Simulation summary

Formula	Symmetry	Theory	Result
Na5AuO4	C2/m, no. 12	r2SCAN	NN Au–O separation 2.04 angstrom; NN Na–O separation 2.25 angstrom
Li2MnV(PO4)2(OH)2	P-1, no. 2	r2SCAN+U	NN H–O separation 0.98 angstrom; NN P–O separation 1.53 angstrom; NN Mn–O separation 1.93 angstrom; NN Li–O separation 1.97 angstrom; NN V–O separation 2.00 angstrom
Tl2U3O8(IO3)4	P-1, no. 2	r2SCAN	NN I–O separation 1.79 angstrom; NN U–O separation 1.80 angstrom; NN Tl–O separation 2.75 angstrom
KCeP4O12	P21/c	r2SCAN+U	NN P–O separation 1.49 angstrom; NN Ce–O separation 2.45 angstrom; NN K–O separation 2.67 angstrom
L12 YAl3	-	r2SCAN	NN Y–Al separation 3.00 angstrom
alpha-NbO2	I41/a, no. 88	r2SCAN	NN Nb–O separation 1.92 angstrom
Na3Cr2NpSe6	C2/m, no. 12	r2SCAN	NN Cr–Se separation 2.61 angstrom; NN Na–Se separation 2.85 angstrom; NN Np–Se separation 2.87 angstrom
Fe2CoPt3	Cmmm, no. 65	r2SCAN	NN Co–Pt separation 2.65 angstrom; NN Fe–Pt separation 2.66 angstrom
Mg14AgAl	P4/mmm, no. 123	r2SCAN	NN Mg–Ag separation 3.01 angstrom; shortest Mg–Mg bond length 3.02 angstrom; NN Mg–Al separation 3.03 angstrom
TaV2Mn3	P4/mmm	r2SCAN	NN V–Mn separation 2.54 angstrom; NN Ta–Mn separation 2.77 angstrom
Sm2US5	Pnma, no. 62	r2SCAN	NN U–S separation 2.65 angstrom; NN Sm–S separation 2.86 angstrom
La2RhGa2	C2/m, no. 12	r2SCAN	shortest Ga–Ga bond length 2.48 angstrom; NN Rh–Ga separation 2.55 angstrom; NN La–Rh separation 2.90 angstrom
La6CoNiAg2	R-3, no. 148	r2SCAN	NN La–Co separation 2.72 angstrom; NN La–Ni separation 2.79 angstrom; NN La–Ag separation 3.10 angstrom
Ni14GaSb	P4/mmm, no. 123	r2SCAN	shortest Ni–Ni bond length 2.43 angstrom; NN Ni–Ga separation 2.52 angstrom; NN Ni–Sb separation 2.52 angstrom
Fe2CoAlC	P4/mmm, no. 123	r2SCAN	NN Co–C separation 1.89 angstrom; NN Fe–C separation 1.89 angstrom; NN Fe–Al separation 2.67 angstrom
BeCdSn2As4	I-4	r2SCAN+rVV10	NN Be–As separation 2.28 angstrom; NN Sn–As separation 2.60 angstrom; NN Cd–As separation 2.61 angstrom
La2IrSi	P21/m, no. 11	r2SCAN	NN Ir–Si separation 2.44 angstrom; NN La–Ir separation 2.87 angstrom
Sc3Co2Si3	Cmcm	r2SCAN	NN Co–Si separation 2.26 angstrom; NN Sc–Si separation 2.71 angstrom
HfZrCuZn	F-43m, no. 216	r2SCAN	NN Hf–Cu separation 2.84 angstrom; NN Hf–Zn separation 2.84 angstrom; NN Zr–Cu separation 2.84 angstrom
Ba3Rh(BO3)3	R-3, no. 148	r2SCAN	NN B–O separation 1.37 angstrom; NN Rh–O separation 2.06 angstrom; NN Ba–O separation 2.69 angstrom
Ca3B6O11(OH)2	P-1, no. 2	r2SCAN	NN H–O separation 0.97 angstrom; NN B–O separation 1.34 angstrom; NN Ca–O separation 2.28 angstrom
ZrPt5Ga	P4/mmm, no. 123	r2SCAN	NN Pt–Ga separation 2.54 angstrom; NN Zr–Pt separation 2.83 angstrom
CsLiCd3O4	Cm, no. 8	r2SCAN	NN Li–O separation 1.95 angstrom; NN Cd–O separation 2.16 angstrom; NN Cs–O separation 3.07 angstrom
Sr2RhGa2	C2/m	r2SCAN	NN Rh–Ga separation 2.49 angstrom; NN Sr–Ga separation 3.19 angstrom
BaEu2ZnO5	Pnma, no. 62	r2SCAN	NN Zn–O separation 1.98 angstrom; NN Eu–O separation 2.33 angstrom; NN Ba–O separation 2.67 angstrom
Ba2Pd	R3m, no. 160	r2SCAN+rVV10	NN Ba–Pd separation 3.14 angstrom
Ag2InGa6	C2/m, no. 12	r2SCAN	shortest Ga–Ga bond length 2.57 angstrom; NN Ag–Ga separation 2.66 angstrom; NN In–Ga separation 2.93 angstrom
Ba2AlMoO6	C2/m, no. 12	r2SCAN+U	NN Al–O separation 1.83 angstrom; NN Mo–O separation 1.89 angstrom; NN Ba–O separation 2.71 angstrom
Hf5ZrFe6	Cmmm, no. 65	r2SCAN	NN Hf–Fe separation 2.71 angstrom; NN Zr–Fe separation 2.72 angstrom
SrPt6B4	P-3m1, no. 164	r2SCAN	shortest B–B bond length 1.86 angstrom; NN Pt–B separation 2.17 angstrom; NN Sr–Pt separation 3.35 angstrom
MnAu2Zn	P4/mmm, no. 123	r2SCAN	NN Au–Zn separation 2.76 angstrom; NN Mn–Au separation 2.76 angstrom
Ba6SrMg	I4/mmm, no. 139	r2SCAN	NN Ba–Mg separation 4.03 angstrom; NN Ba–Sr separation 4.03 angstrom; shortest Ba–Ba bond length 4.46 angstrom